* Ti₃HfN (#12), (31-2) face: DFT-r2SCAN (remark: on (31−2), nearest to Ti) r2SCAN H₂O* dissociation barrier 0.12 eV, energy of the H₂O dissociation transition state with the r2SCAN functional -0.844 eV